Calculated properties

compound	symmetry	theory	result
NaAl₂O₂(PO₄)	C2/c	DFT-r2SCAN	EFG tensor eigenvalue Vzz for Na -1.01 ×10²¹ V/m²; sodium electric field gradient (EFG) asymmetry parameter 0.78; modulus of the sodium nuclear quadrupole coupling e²Qq/h 2.53 MHz; highest Na NQR frequency 1.39 MHz; EFG tensor eigenvalue Vzz for Al -1.68 ×10²¹ V/m²; aluminum electric field gradient (EFG) asymmetry parameter 0.41
Ta₂Zn₃Ge	P6₃/mmc	DFT-r2SCAN	EFG tensor eigenvalue Vzz for Ta 2.33 ×10²¹ V/m²; tantalum electric field gradient (EFG) asymmetry parameter 0.00; modulus of the tantalum nuclear quadrupole coupling e²Qq/h 178 MHz; highest Ta NQR frequency 38.2 MHz; EFG tensor eigenvalue Vzz for Zn -2.90 ×10²¹ V/m²; zinc electric field gradient (EFG) asymmetry parameter 0.67
C₅H₄N₄O	C2/c	r2SCAN+rVV10	EFG tensor eigenvalue Vzz for O 25.8 ×10²¹ V/m²; oxygen electric field gradient (EFG) asymmetry parameter 0.57; modulus of the oxygen nuclear quadrupole coupling e²Qq/h 16.0 MHz; highest O NQR frequency 4.54 MHz
Sc₅PTe₄	R3̄m	DFT-r2SCAN	EFG tensor eigenvalue Vzz for P -0.23 ×10²¹ V/m²; phosphorus electric field gradient (EFG) asymmetry parameter 0.00
YNiZnSi₂	I4̄m2	DFT-r2SCAN	EFG tensor eigenvalue Vzz for Y 1.28 ×10²¹ V/m²; yttrium electric field gradient (EFG) asymmetry parameter 0.00; EFG tensor eigenvalue Vzz for Ni -0.93 ×10²¹ V/m²; nickel electric field gradient (EFG) asymmetry parameter 0.00; modulus of the nickel nuclear quadrupole coupling e²Qq/h 3.66 MHz; highest Ni NQR frequency 1.83 MHz
Sc₈NiGa₂	C2/m	DFT-r2SCAN	EFG tensor eigenvalue Vzz for Ni 2.19 ×10²¹ V/m²; nickel electric field gradient (EFG) asymmetry parameter 0.31; modulus of the nickel nuclear quadrupole coupling e²Qq/h 8.59 MHz; highest Ni NQR frequency 4.36 MHz; EFG tensor eigenvalue Vzz for Ga 4.07 ×10²¹ V/m²; gallium electric field gradient (EFG) asymmetry parameter 0.32
ordered Ta₀.₇₅Nb₀.₂₅C	Cmmm	DFT-r2SCAN	EFG tensor eigenvalue Vzz for Nb -0.21 ×10²¹ V/m²; niobium electric field gradient (EFG) asymmetry parameter 0.77; modulus of the niobium nuclear quadrupole coupling e²Qq/h 1.60 MHz; highest Nb NQR frequency 0.253 MHz
V₄MoMn₃	P4/mmm	DFT-r2SCAN	EFG tensor eigenvalue Vzz for Mo 6.02 ×10²¹ V/m²; molybdenum electric field gradient (EFG) asymmetry parameter 0.00; modulus of the molybdenum nuclear quadrupole coupling e²Qq/h 3.20 MHz; highest Mo NQR frequency 0.961 MHz
ZrPd₃	Pm3̄m	DFT-r2SCAN	EFG tensor eigenvalue Vzz for Zr 0.00 ×10²¹ V/m²; EFG tensor eigenvalue Vzz for Pd -9.13 ×10²¹ V/m²; palladium electric field gradient (EFG) asymmetry parameter 0.00; modulus of the palladium nuclear quadrupole coupling e²Qq/h 146 MHz; highest Pd NQR frequency 43.7 MHz
Sr₂Rh₃ZnSn₄	P4̄m2	DFT-r2SCAN	EFG tensor eigenvalue Vzz for Sr 2.64 ×10²¹ V/m²; strontium electric field gradient (EFG) asymmetry parameter 0.57; modulus of the strontium nuclear quadrupole coupling e²Qq/h 19.5 MHz; highest Sr NQR frequency 3.16 MHz; EFG tensor eigenvalue Vzz for Zn 0.55 ×10²¹ V/m²; zinc electric field gradient (EFG) asymmetry parameter 0.00
Li₄TiSe₄	I4̄2m	DFT-r2SCAN	EFG tensor eigenvalue Vzz for Ti 0.63 ×10²¹ V/m²; titanium electric field gradient (EFG) asymmetry parameter 0.00; modulus of the titanium nuclear quadrupole coupling e²Qq/h 3.79 MHz; highest Ti NQR frequency 0.812 MHz; EFG tensor eigenvalue Vzz for Se 0.66 ×10²¹ V/m²; selenium electric field gradient (EFG) asymmetry parameter 0.44
FeRh₂Pt₈	C2/m	DFT-r2SCAN	EFG tensor eigenvalue Vzz for Fe -0.61 ×10²¹ V/m²; EFG tensor eigenvalue Vzz for Rh -1.03 ×10²¹ V/m²